{"formula": "GaV2O4", "sg": "I41/amd", "xc": "r2SCAN+U", "D_calc [g/cm3]": 5.32, "energy relative to competing phases [meV/atom]": -44}
{"formula": "SrPo3", "sg": "C2/m", "xc": "r2SCAN", "D_calc [g/cm3]": 7.00, "energy relative to competing phases [meV/atom]": 120, "D(E_F) [per eV per atom]": 0.09}
{"formula": "Gd2Cr3S12", "sg": "P-1", "xc": "r2SCAN", "D_calc [g/cm3]": 3.99, "energy relative to competing phases [meV/atom]": 135, "cohesive energy E_c [eV/atom]": 4.20}
{"formula": "Rb2TeO3", "sg": "P-3", "xc": "r2SCAN", "D_calc [g/cm3]": 4.18, "energy relative to competing phases [meV/atom]": -108, "cohesive energy E_c [eV/atom]": 3.66}